Computed values

According to DFT (LDA), rock-salt NaH has a volume of the unit cell (Z = 4) of 103.7 Å³ and a volume per atom of 12.96 Å³. According to PET-MAD-S 1.6+D3(BJ) (machine-learned potential), CuC3NH4I (P-1) has a volume of the unit cell (Z = 2) of 243.6 Å³ and a volume per atom of 12.18 Å³. At the DFT (LDA) level, hexagonal CdTe shows a volume of the unit cell (Z = 2) of 134.3 Å³ and a volume per atom of 33.57 Å³. At the r2SCAN+U level, VNb2O6 (Pbcn) shows a volume of the unit cell (Z = 4) of 415.1 Å³.